DFT results

Within DFT (r2SCAN), rock-salt VN (space group Fm-3m) is found to have a mean coefficient of linear thermal expansion at 100 K of 1.2 ×10⁻⁶ K⁻¹, a mean coefficient of linear thermal expansion at 200 K of 3.4 ×10⁻⁶ K⁻¹, a mean coefficient of linear thermal expansion at 300 K of 4.8 ×10⁻⁶ K⁻¹, a mean coefficient of linear thermal expansion at 400 K of 5.6 ×10⁻⁶ K⁻¹, a mean coefficient of linear thermal expansion at 500 K of 6.1 ×10⁻⁶ K⁻¹ and a mean coefficient of linear thermal expansion at 700 K of 6.6 ×10⁻⁶ K⁻¹. In the lab, VN (Fm-3m) shows a linear thermal expansion coefficient of 8 10⁻⁶/K.
Mn1 Pd14 Sb1 (space group #123) was studied in DFT (r2SCAN), where its DOS(EF) equals 1.01 per eV per atom.
Within DFT (r2SCAN), Au1 Ca2 Pt4 Si3 (space group #115) is found to have a D(EF) with spin-orbit interaction of 0.51 per eV per atom.
Within r²SCAN+rVV10, C₁₆H₂₀Br₄CdN₆O₈ (space group #2) is found to have an effective hole mass for density of states calculations of 6.7 m₀, a Nv at 300 K of 4.4e+20 cm⁻³ and an E(VB) − E(VB−1) of 0.01 eV.
Ba1 Mg11 Zn1 (space group #12) was studied in DFT (r2SCAN), where its atomic volume equals 24.4 Å3/atom.
Al1 Cr4 Cu1 Se8 (space group #216) was studied in DFT (r2SCAN), where its saturation magnetization equals 0.48 T.
Ni4 Pd1 Pt1 (space group #47) was studied in DFT (r2SCAN), where its Vzz at the Pd nucleus equals -1.91 ×10²¹ V/m², its magnitude of the Pd quadrupole coupling constant equals 30.4 MHz and its Pd NQR frequency ν_NQR (highest line) equals 8.94 MHz.
Within DFT (r2SCAN), Ni6 Pd1 V1 (space group #123) is found to have a site-projected magnetic moment of V of -0.44 μB and a site-projected magnetic moment of Pd of 0.10 μB.